Rb2CoTe2 in Ibam by r2SCAN+rVV10 -> field gradient Vzz (Rb) -2.01 ×10²¹ V/m², field gradient's asymmetry (Rb) 0.70, quadrupole coupling size (Rb) 6.49 MHz, highest NQR line (Rb) 3.50 MHz, field gradient Vzz (Co) 1.39 ×10²¹ V/m², field gradient's asymmetry (Co) 0.72
Ba6TeSe5 in C2/m by r2SCAN+rVV10 -> field gradient Vzz (Te) -0.24 ×10²¹ V/m², field gradient's asymmetry (Te) 0.05
Ba2Mg4Ga3Al in P-4m2 by DFT-r2SCAN -> field gradient Vzz (Ba) 3.06 ×10²¹ V/m², field gradient's asymmetry (Ba) 0.28, quadrupole coupling size (Ba) 17.5 MHz, highest NQR line (Ba) 8.85 MHz, field gradient Vzz (Al) -2.64 ×10²¹ V/m², field gradient's asymmetry (Al) 0.00
Sc3Cu2Ga2 in Immm by DFT-r2SCAN -> field gradient Vzz (Cu) 7.27 ×10²¹ V/m², field gradient's asymmetry (Cu) 0.15, quadrupole coupling size (Cu) 38.7 MHz, highest NQR line (Cu) 19.4 MHz, field gradient Vzz (Ga) 10.3 ×10²¹ V/m², field gradient's asymmetry (Ga) 0.46
ScRh2B2 in I4/mmm by DFT-r2SCAN -> field gradient Vzz (B) -0.35 ×10²¹ V/m², field gradient's asymmetry (B) 0.00, quadrupole coupling size (B) 0.347 MHz, highest NQR line (B) 0.174 MHz
NbMnIr2 in P4/mmm by DFT-r2SCAN -> field gradient Vzz (Nb) -2.40 ×10²¹ V/m², field gradient's asymmetry (Nb) 0.00, quadrupole coupling size (Nb) 18.6 MHz, highest NQR line (Nb) 3.10 MHz, field gradient Vzz (Mn) 0.78 ×10²¹ V/m², field gradient's asymmetry (Mn) 0.00
CaFeCoGe2 in I-4m2 by DFT-r2SCAN -> field gradient Vzz (Ca) -1.32 ×10²¹ V/m², field gradient's asymmetry (Ca) 0.00, quadrupole coupling size (Ca) 1.31 MHz, highest NQR line (Ca) 0.280 MHz, field gradient Vzz (Fe) -2.54 ×10²¹ V/m², field gradient's asymmetry (Fe) 0.00
Rb2UB2O7 in C2/c by DFT-r2SCAN -> field gradient Vzz (Rb) 3.74 ×10²¹ V/m², field gradient's asymmetry (Rb) 0.53, quadrupole coupling size (Rb) 12.1 MHz, highest NQR line (Rb) 6.32 MHz, field gradient Vzz (U) 82.6 ×10²¹ V/m², field gradient's asymmetry (U) 0.03
Y2PdGa12 in P4/nbm by DFT-r2SCAN -> field gradient Vzz (Y) 0.73 ×10²¹ V/m², field gradient's asymmetry (Y) 0.63, field gradient Vzz (Pd) 1.85 ×10²¹ V/m², field gradient's asymmetry (Pd) 0.00, quadrupole coupling size (Pd) 29.5 MHz, highest NQR line (Pd) 8.85 MHz
K3PaGe2O8 in P-3m1 by DFT-r2SCAN -> field gradient Vzz (Pa) 4.56 ×10²¹ V/m², field gradient's asymmetry (Pa) 0.00, field gradient Vzz (Ge) -13.5 ×10²¹ V/m², field gradient's asymmetry (Ge) 0.00, quadrupole coupling size (Ge) 63.8 MHz, highest NQR line (Ge) 10.6 MHz
Ca2MnIr3Ga4 in P-4m2 by DFT-r2SCAN -> field gradient Vzz (Ca) 1.95 ×10²¹ V/m², field gradient's asymmetry (Ca) 0.11, quadrupole coupling size (Ca) 1.93 MHz, highest NQR line (Ca) 0.413 MHz, field gradient Vzz (Mn) 5.36 ×10²¹ V/m², field gradient's asymmetry (Mn) 0.23
TiMnAs in P-62m by DFT-r2SCAN -> field gradient Vzz (Ti) -2.29 ×10²¹ V/m², field gradient's asymmetry (Ti) 0.32, quadrupole coupling size (Ti) 13.7 MHz, highest NQR line (Ti) 2.90 MHz, field gradient Vzz (Mn) -0.70 ×10²¹ V/m², field gradient's asymmetry (Mn) 0.11